First-principles data

We ran DFT-PBEsol on MgCdHg$_3$S$_5$ in R3m, #160 and found that its min. optical phonon freq. at Γ (imag. as negative) is 19.90 cm^-1.

When Ni$_{57}$Zr$_{35}$Si$_8$ glass is calculated with DFT-r2SCAN (remark: a learned potential made the glass), the harmonic specific heat at 500 K is 0.360 J/(g K) and the harmonic specific heat at 600 K is 0.362 J/(g K).

We ran Boltzmann equation in r2SCAN+rVV10 on HgGaAlSiAs$_4$ in Pc, #7 and found that its r2SCAN BTE coherent share of κ$_{lat}$ at room temperature is 1.66 %, its r2SCAN Boltzmann-transport lattice thermal conductivity anisotropy (highest/lowest direction) at room temperature is 1.40, its worst-direction phonon thermal conductivity k$_{ph}$ at room temperature (Boltzmann transport, r2SCAN) is 4.58 W/m-K, its r2SCAN BTE mode-averaged phonon linewidth normalized by frequency at room temperature is 0.95 %, its r2SCAN BTE lattice thermal conductivity at room temperature, averaged over x, y and z is 5.35 W/m-K and its direction-averaged lattice thermal conductivity κ$_L$ for 50 nm grains at room temperature from dispersion-corrected r2SCAN is 1.8 W/m-K.

We ran DFT-r2SCAN on Sr(N$_3$)Cl in P2$_1$/m, #11 and found that its average electron effective mass is 1.20 m0.

When Fm-3m Li2S(111) on Cmcm Ta3N5(001) is calculated with r2SCAN+rVV10, the work of separation (WoS) is 1.29 J/m2, the minimum interfacial distance is 1.97 Å and the interface dipole Δ is -1.24 eV.

When HfPtAl in P$\bar{6}$2m, #189 is calculated with DFT-r2SCAN, the mean Bader basin volume V$_{Bader}$ of Hf is 13.7 Å3, the mean Bader basin volume V$_{Bader}$ of Pt is 31.2 Å3 and the mean Bader basin volume V$_{Bader}$ of Al is 7.3 Å3.

When Y$_4$ON$_3$ in Pm$\bar{3}$m, #221 is calculated with DFT-r2SCAN, the average Y Bader charge is 1.90 e, the average O Bader charge is -1.55 e and the average N Bader charge is -2.01 e.

When YScAg$_2$Ge$_2$ in P3m1, #156 is calculated with DFT-r2SCAN, the plasma frequency ω$_p$ is 1.45 eV, the RMS Fermi velocity is 3.62 ×10⁵ m/s, the electrical resistivity times electron MFP is 98.5 ×10⁻¹⁶ Ω m², the minimum unscreened plasma frequency is 1.02 eV, the ω$_p$,max is 1.62 eV and the ρ × λ (best axis) is 82.1 ×10⁻¹⁶ Ω m².

When SeS in P1, #1 ((001) biaxial strain, ε = +3%) is calculated with rMGGAC, the average electron effective mass is 0.95 m0.

We ran r2SCAN+rVV10 on Bi$_2$AsS$_2$ in C2/m, #12 and found that its phonon free energy at 50 K is 26 meV per atom, its phonon free energy at 100 K is 19 meV per atom, its phonon free energy at 200 K is -6 meV per atom, its phonon free energy at 298 K is -42 meV per atom, its phonon free energy at 600 K is -195 meV per atom and its phonon free energy at 1000 K is -459 meV per atom.

When C8H24Cl6N2Re in Fm-3m is calculated with r2SCAN+rVV10, the magnetization M is 0.07 μB/atom.

We ran r2SCAN+U on Pb8Fe3F24 in P-1 and found that its total spin magnetic moment with spin-orbit coupling is 6.00 μB per formula unit.

We ran DFT-r2SCAN on LaInSn$_2$ in P4/mmm, #123 and found that its interband ε$_2$ at 3 eV is 12 and its interband ε$_2$ at 5 eV is 6.9.

We ran DFT-r2SCAN on CaHgSi in Cmcm, #63 and found that its average interband ε₂ between 800 and 2500 nm is 14.

When LiMn$_2$Cr$_3$O$_8$ in R3m, #160 is calculated with r2SCAN+U, the mean Bader basin volume V$_{Bader}$ of Li is 3.2 Å3, the mean Bader basin volume V$_{Bader}$ of Mn is 9.3 Å3, the mean Bader basin volume V$_{Bader}$ of Cr is 7.7 Å3 and the mean Bader basin volume V$_{Bader}$ of O is 12.5 Å3.

We ran r2SCAN+rVV10 on the (101) face of chalcopyrite CdSiSb$_2$ and found that its surface energy is 0.65 J/m2.

When Ba$_4$CoNbO$_8$ in Cmmm, #65 is calculated with r2SCAN+U shifted to the HSE06 gap, the a-axis refractive index at 589 nm is 2.10, the refractive index along the b axis at 589 nm is 2.25 and the refractive index along the c axis at 589 nm is 2.10.

When Fe2Ir6Zn in P42/mnm is calculated with DFT-r2SCAN, the magnetization M is 0.70 μB/atom.

We ran DFT-r2SCAN on Ti3NbN4 in Pm-3m and found that its average linear thermal expansion coefficient at room temperature is 7.7 10⁻⁶/K, its linear thermal expansivity α averaged over the range 300–1000 K is 9.2 10⁻⁶/K, its coefficient of thermal expansion at room temperature in the full quasiharmonic approximation is 8.0 10⁻⁶/K, its electronic part of the thermal expansion is 0.1 10⁻⁶/K, its mode-averaged Grüneisen parameter ⟨γ⟩ at room temperature is 2.10 and its (∂P/∂T)_V at room temperature is 6.8 MPa/K.

We ran derived from a search for surface states (r2SCAN) on Sr$_4$Be$_4$(PO$_4$)$_4$(OH)$_3$F in P1, #1 (remark: may differ on a face or cut of like energy) and found that its bulk bandgap retention at the surface with a semilocal functional is 80 %.

We ran DFT-r2SCAN on Ho(CH$_3$ON)$_2$(HCO$_2$)$_3$ in C2, #5 (remark: without LO-TO splitting) and found that its top zone-centre optical mode is 3549 cm^-1.

We ran r2SCAN+SOC on In$_5$N$_3$As$_2$ in C2, #5 and found that its formation energy from the elements is -0.09 eV/atom.

When K$_4$LiSn$_2$N$_3$ in P1, #1 is calculated with DFT-r2SCAN, the cell volume per atom is 29.3 A^3/atom.

When electron carriers in Bi$_3$SbO$_7$ in P$\bar{1}$, #2 is calculated with HSE06+SOC, the S (600 K, doping 1e+18 cm⁻³) is -640 μV/K, the S (600 K, doping 1e+19 cm⁻³) is -442 μV/K, the S (600 K, doping 1e+20 cm⁻³) is -249 μV/K and the S (600 K, doping 1e+21 cm⁻³) is -85 μV/K.

We ran DFT-r2SCAN on SrRuRhSb2 in I-4m2 and found that its electric field gradient V$_{zz}$ at Sr is -2.72 ×10²¹ V/m², its EFG asymmetry parameter η at the Sr site is 0.00, its Sr quadrupolar coupling magnitude is 20.0 MHz, its highest Sr NQR frequency is 3.34 MHz, its electric field gradient V$_{zz}$ at Ru is -2.97 ×10²¹ V/m² and its EFG asymmetry parameter η at the Ru site is 0.00.

We ran r2SCAN+U on the (10$\bar{1}$4) face of SrMn(SeO$_4$)$_2$ in R$\bar{3}$, #148 (O termination above O and O) and found that its sphere-integrated magnetisation of the outermost manganese atoms is 4.18 Bohr magnetons.

We ran PET-MAD-S 1.6+D3(BJ) (machine-learned potential) on MgBi2F12 in P-1 and found that its bulk modulus is 25 GPa.

When CaSnWO$_6$ in P$\bar{3}$1c, #163 is calculated with DFT-r2SCAN, the phonon free energy at 50 K is 68 meV per atom, the phonon free energy at 100 K is 66 meV per atom, the phonon free energy at 200 K is 56 meV per atom, the phonon free energy at 298 K is 39 meV per atom, the phonon free energy at 600 K is -48 meV per atom and the phonon free energy at 1000 K is -219 meV per atom.

We ran DFT-r2SCAN on Hf2Ru5SiB2 in P4/mbm and found that its electronic density of states at the Fermi level N(E$_F$) is 0.36 per eV per atom.

We ran DFT-r2SCAN on HfNbMoZn in P4mm, #99 and found that its electron occupation of the 5d subshell per hafnium atom is 3.2, its mean energy of the filled hafnium 5d states measured from the Fermi level is -1.94 eV, its electron occupation of the 4d subshell per niobium atom is 4.4, its mean energy of the filled niobium 4d states measured from the Fermi level is -1.99 eV, its electron occupation of the 4d subshell per molybdenum atom is 5.4 and its mean energy of the filled molybdenum 4d states measured from the Fermi level is -1.92 eV.

We ran r2SCAN+rVV10 on I4/mmm Ba2PbO4(001) on P4mm BaTiO3(100) and found that its work of separation (WoS) is 1.22 J/m2, its minimum interfacial distance is 1.85 Å and its interface dipole Δ is -3.03 eV.

We ran DFT-r2SCAN on Pt2TlSn in Pmmn and found that its electron occupation of the 5d subshell per platinum atom is 9.0, its mean energy of the filled platinum 5d states measured from the Fermi level is -3.37 eV, its electron occupation of the 6s subshell per thallium atom is 1.5, its mean energy of the filled thallium 6s states measured from the Fermi level is -6.44 eV, its electron occupation of the 6p subshell per thallium atom is 1.8 and its mean energy of the filled thallium 6p states measured from the Fermi level is -3.51 eV.